Calculated properties

| compound | space group | method | result |
|---|---|---|---|
| tetragonal Ti2WAl | #123 | PET-MAD-S 1.6 (machine-learned potential) | cell volume 64.27 Å³; number of atoms in the cell 4 |
| tetragonal KTaWO6 | #76 | DFT (r2SCAN) | cell volume 560.5 Å³; number of formula units Z 4; volume per atom 15.57 Å³ |
| rhombohedral CaIn2P2 | #166 | DFT-PBEsol | cell volume (hexagonal axes) 363.4 Å³; number of formula units Z 3 |
| hexagonal InGeP | #186 | PET-OMAD-S (machine-learned potential) | cell volume 127.6 Å³; number of formula units Z 2 |
| rock salt lanthanum monoarsenide | - | revPBE | cell volume (8 atoms) 242.6 Å³ |
| cubic Ti3Ag | #223 | DFT (r2SCAN) | cell volume 134.1 Å³; number of formula units Z 2; volume per atom 16.76 Å³ |
| LiGaTe2 | R3m | PET-OMat-S (machine-learned potential) | cell volume (hexagonal axes) 369.5 Å³; number of formula units Z 3 |
| monoclinic LuAlTa2O8 | #3 | DFT-PBE | cell volume (12 atoms) 139.1 Å³; volume per atom 11.59 Å³ |
| rhombohedral SrTl2S2 | #166 | rev-vdW-DF2 | cell volume (hexagonal axes) 448.9 Å³; number of formula units Z 3; volume per atom 29.92 Å³ |
| orthorhombic Ti3Ru2PtFe3Al3 | #44 | DFT-PBEsol | cell volume 311.3 Å³; number of formula units Z 2; volume per atom 12.97 Å³ |
| HfReSe3Te | P3m1 | vdW-DF | cell volume 160.3 Å³; number of formula units Z 1 |
| monoclinic C16H8F2N2S2 | #14 | r2SCAN+D3(BJ) | cell volume (60 atoms) 675.4 Å³ |
| orthorhombic Cs4AuCl5 | #38 | r2SCAN+rVV10 | cell volume 1303 Å³; number of atoms in the cell 40 |
| MoOI4 | I4/m | r2SCAN+rVV10 | cell volume 366.6 Å³; number of atoms in the cell 12 |
| monoclinic SrMg3GeN4 | #8 | DFT (r2SCAN) | cell volume 236.0 Å³; number of atoms in the cell 18 |
| monoclinic indium orthotantalate | - | rVV10 | cell volume 151.1 Å³; number of formula units Z 2 |
| monoclinic Cu2GeS3 | Cc | DFT-PBEsol | cell volume 430.6 Å³; number of formula units Z 4 |
| Ni2Co(PO4)2 | P21 | r2SCAN+U | cell volume 282.6 Å³; number of atoms in the cell 26 |
| orthorhombic lithium metatantalate (LiTaO3) | #62 | DFT (r2SCAN) | cell volume 202.8 Å³; number of formula units Z 4 |
| tetragonal Cu3Zn | #139 | DFT-PBEsol | cell volume (Z = 2) 94.20 Å³; volume per atom 11.78 Å³ |
| In6PBi2Sb3 | Cm | PET-OMat-S (machine-learned potential) | cell volume 861.1 Å³; number of formula units Z 2 |
| trigonal SrMgAu2Ge2 | #164 | PET-MAD-S 1.6 (machine-learned potential) | cell volume (Z = 1) 127.5 Å³ |
| SrThN2 | P63/mmc | DFT (r2SCAN) | cell volume (8 atoms) 146.2 Å³ |
| monoclinic ZnB12O14(OH)10 | #14 | BEEF-vdW | cell volume (Z = 2) 883.6 Å³ |
| tetragonal Mn2GaSn | #123 | DFT (r2SCAN) | cell volume (Z = 1) 66.32 Å³; volume per atom 16.58 Å³ |
| GePb2C2 | R3m | DFT (LDA) | cell volume (hexagonal axes) 545.4 Å³; number of formula units Z 6 |
| α-cristobalite germanium(IV) oxide | - | DFT (r2SCAN) | cell volume (12 atoms) 176.3 Å³ |
| SrAu4Bi | F-43m | DFT (r2SCAN) | cell volume (24 atoms) 529.4 Å³ |
| Y16TaMo15O48 | P-1 | r2SCAN+U | cell volume (80 atoms) 988.8 Å³; volume per atom 12.36 Å³ |
| trigonal tellurium | #152 | r2SCAN+rVV10 | cell volume 102.9 Å³; number of atoms in the cell 3 |
| CrZrTe4 | P2/m | r2SCAN+rVV10 | cell volume 171.4 Å³; number of atoms in the cell 6; volume per atom 28.56 Å³ |
| Ag2GeTe3 | Cm | DFT-PBEsol | cell volume 363.9 Å³; number of atoms in the cell 12; volume per atom 30.32 Å³ |